DFT results

Formula, Symmetry, Method, Result
Ag2InAlTe4, I-4, r2SCAN, "rms displacement along one axis (Al, 0 K) 5.5 pm; rms displacement along one axis (Al, 300 K) 12.2 pm; rms displacement along one axis (Ag, 0 K) 5.4 pm; rms displacement along one axis (Ag, 300 K) 18.1 pm; rms displacement along one axis (In, 0 K) 4.4 pm; rms displacement along one axis (In, 300 K) 13.1 pm"
Zn2InPN4, Pmn2_1, r2SCAN, "rms displacement along one axis (N, 0 K) 4.9 pm; rms displacement along one axis (N, 300 K) 6.5 pm; rms displacement along one axis (P, 0 K) 3.7 pm; rms displacement along one axis (P, 300 K) 5.2 pm; rms displacement along one axis (Zn, 0 K) 4.0 pm; rms displacement along one axis (Zn, 300 K) 7.0 pm"
Pb3ZrTi2O9, Cm, r2SCAN, "rms displacement along one axis (Pb, 0 K) 3.8 pm; rms displacement along one axis (Pb, 300 K) 11.2 pm"